Task: estimate the r²SCAN+rVV10 result for monoclinic Co2Al9 (001)/cubic HfN (100).
Answer: work of separation 2.32 J/m², shortest distance across 1.98 Å and contact potential 2.26 eV

Q: What does r²SCAN+rVV10 give for wurtz-stannite Cu2HgSiS4 (110)/hexagonal GaN (10-10)?
A: The work of separation is 0.75 J/m², the shortest distance across is 1.98 Å and the interface dipole is 0.56 eV.

Q: What does r²SCAN+rVV10 give for Al3Sc (111)/LaAlO3 (10−10) (rhombohedral perovskite type) (remark: this method failed a lab check: a work of adhesion's change between two substrates)?
A: The work of separation is 1.04 J/m², the work of adhesion (at most twice the metal's surface energy) is 1.04 J/m² and the contact angle is 108 degrees.

Q: What does r²SCAN+rVV10 give for Fddd TiSi2(010) on I4/mcm Cr5B3(101)?
A: The work of separation is 4.19 J/m², the shortest distance across is 1.92 Å and the contact potential is -0.34 eV.

Q: What does r²SCAN+rVV10 give for CoAl (110)/NaCl (001) (rock salt type) (remark: this method failed a lab check: a work of adhesion's change between two substrates)?
A: The work of separation is 0.33 J/m², the work of adhesion (at most twice the metal's surface energy) is 0.33 J/m² and the contact angle is 151 degrees.

Q: What does r²SCAN+rVV10 give for rock-salt TbAs (100)/monoclinic Hf2Te (001)?
A: The work of separation is 0.92 J/m², the shortest distance across is 2.67 Å and the contact potential is 0.60 eV.

Q: What does r²SCAN+rVV10 give for P6/mmm YB2(10-11) on Ccce AuSn4(010)?
A: The work of separation is 1.73 J/m², the shortest distance across is 2.25 Å and the contact potential is -1.09 eV.

Q: What does r²SCAN+rVV10 give for orthorhombic NbB (001)/tetragonal CuAl2 (110)?
A: The work of separation is 3.87 J/m², the shortest distance across is 2.19 Å and the contact potential is -1.09 eV.

Q: What does r²SCAN+rVV10 give for cubic CoSi (110)/tetragonal Nb3B2 (100)?
A: The work of separation is 5.00 J/m², the shortest distance across is 2.00 Å and the contact potential is 1.64 eV.

Task: estimate the r²SCAN+rVV10 result for P63/mmc Hf(0001) on P4/nmm WO3(001) (remark: this method failed a lab check: work of separation).
Answer: work of separation 3.32 J/m²

Q: What does r²SCAN+rVV10 give for bcc Nb (110)/α-SrTa2O6 (100) (remark: this method failed a lab check: work of separation)?
A: The work of separation is 1.61 J/m².

Task: estimate the r²SCAN+rVV10 result for P-3m1 Ho2O2Se(0001) on I-42d CuGaS2(101).
Answer: work of separation 0.489 J/m², shortest distance across 1.98 Å and interface dipole -0.782 eV

Task: estimate the r²SCAN+rVV10 result for P63/mcm Sc5Si3(10-11) on Cmc21 WP2(111).
Answer: work of separation 2.74 J/m², shortest distance across 2.36 Å and contact potential -1.36 eV

Task: estimate the r²SCAN+rVV10 result for orthorhombic IrSi (010)/cubic CoSi2 (111).
Answer: work of separation 3.13 J/m², shortest distance across 2.25 Å and contact potential -0.16 eV

Task: estimate the r²SCAN+rVV10 result for two-layer CrCl3 (bulk space group 12).
Answer: work of separation 0.196 J/m², shear stiffness 9.7 GPa/nm and gap between the layers' outermost nuclei 3.106 Å

Q: What does r²SCAN+rVV10 give for cubic SrCl2 (111)/hexagonal MoS2 (0001), fit 2?
A: The work of separation is 0.196 J/m², the shortest distance across is 3.33 Å and the interface dipole is -0.00464 eV.

Q: What does r²SCAN+rVV10 give for cubic LaPd3 (100)/cubic PbSe (100) (remark: this method failed a lab check: work of separation)?
A: The work of separation is 1.62 J/m².

Q: What does r²SCAN+rVV10 give for 413 MAX phase AlTi4N3 (0001)/orthorhombic Bi2TeO6 (110) (remark: this method failed a lab check: work of separation)?
A: The work of separation is 6.72 J/m².

Q: What does r²SCAN+rVV10 give for orthorhombic Li2PdO2 (001)/cubic LaN (100)?
A: The work of separation is 1.43 J/m², the shortest distance across is 2.08 Å and the interface dipole is -0.15 eV.

Q: What does r²SCAN+rVV10 give for Im-3m Mo(110) on F-43m GaP(110) (remark: this method failed a lab check: work of separation)?
A: The work of separation is 3.01 J/m².

Task: estimate the r²SCAN+rVV10 result for trigonal Se (10-10)/monoclinic SrSiO3 (11-1).
Answer: work of separation 0.26 J/m², shortest distance across 2.47 Å and interface dipole -0.04 eV

Task: estimate the r²SCAN+rVV10 result for rock-salt LiI (100)/rhombohedral InGaZnO4 (11-20), fit 2.
Answer: work of separation 0.818 J/m², shortest distance across 1.83 Å and interface dipole -0.00739 eV

Task: estimate the r²SCAN+rVV10 result for hexagonal MoS2 (0001)/rhombohedral KNdS2 (0001).
Answer: work of separation 0.25 J/m², shortest distance across 3.26 Å and interface dipole 2.08 eV

Task: estimate the r²SCAN+rVV10 result for TiO2 (101) (I4_1/amd)/orthorhombic CsCuO (110).
Answer: work of separation 0.489 J/m², shortest distance across 2.82 Å and interface dipole 3.40 eV

Q: What does r²SCAN+rVV10 give for cubic Pd16S7 (110)/orthorhombic NiSi (111)?
A: The work of separation is 3.33 J/m², the shortest distance across is 2.15 Å and the contact potential is 0.525 eV.

Q: What does r²SCAN+rVV10 give for cubic RuAl (110)/hexagonal NbN (10-10)?
A: The work of separation is 3.34 J/m², the shortest distance across is 1.99 Å and the contact potential is -0.85 eV.

Task: estimate the r²SCAN+rVV10 result for rhombohedral Ga2O3 (0001)/rhombohedral MgTiO3 (0001).
Answer: work of separation 2.62 J/m², shortest distance across 2.09 Å and interface dipole 2.01 eV

Task: estimate the r²SCAN+rVV10 result for F-43m ZnTe(110) on Cmcm MgTi2O5(001).
Answer: work of separation 0.371 J/m², shortest distance across 1.97 Å and interface dipole 1.38 eV

Q: What does r²SCAN+rVV10 give for fcc Au (110)/tetragonal CuInSe2 (110) (remark: this method failed a lab check: work of separation)?
A: The work of separation is 1.23 J/m².

Q: What does r²SCAN+rVV10 give for fcc Al (100)/layered antiperovskite Na4OI2 (001) (remark: this method failed a lab check: work of separation)?
A: The work of separation is 0.236 J/m².

Q: What does r²SCAN+rVV10 give for monoclinic TaSb2 (10-1)/hexagonal Ta3AlC2 (0001)?
A: The work of separation is 2.68 J/m², the shortest distance across is 2.69 Å and the contact potential is -0.20 eV.

Q: What does r²SCAN+rVV10 give for the Cu2As4S3Cl2 bilayer?
A: The work of separation is 0.386 J/m², the shear stiffness is 19.2 GPa/nm and the gap between the layers' outermost nuclei is 1.09 Å.